DFT results

| crystal | symmetry | theory | result |
|---|---|---|---|
| ZrPt₂Cu | I4/mmm | PET-OMAD-S (machine-learned potential) | unit cell volume (8 atoms) 122.9 Å³ |
| Cs₂P₄O₁₁ | Fmm2 | HSEsol | volume of the unit cell 1557 Å³; number of atoms in the cell 68 |